Calculated properties

formula, experiment, functional, distance to the convex hull [meV per atom], cohesive energy [eV/atom], density of states at the Fermi energy [per eV per atom], band value of the electronic specific heat coefficient [mJ/(mol K²)], calculated density [g/cm³]
L21 Ni2ZrAl, Sommerfeld coefficient = 13.668 mJ/(mol K²) (Heusler), r2SCAN, 31, 5.25, 0.78, 7.36, 6.95